Computed values

Calculations on the (100) surface of BaZrGe2 (Pmn2_1) (5.8 Å film) with DFT (LDA) yield a nearest-neighbor distance averaged over all atoms of 2.751 Å, a slab thickness d between the centres of the outermost atoms of 4.918 Å and a minimum distance between any two atoms of 2.515 Å.
With DFT-r2SCAN, we obtain for Li4O(O2) (R-3m) a calculated density of 2.10 g/cc, a decomposition energy ΔE_d (compound minus competing phases) of 67 meV per atom and a cohesive energy of 3.77 eV per atom.
With r2SCAN, of the electrons alone, at long wavelengths, we obtain for LiBe2F5 (C2) a linear birefringence of 0.001 and a n of 1.350.
Calculations on Ca2PdN2 (Immm) with HSEsol yield a computed energy band gap of 1.12 eV.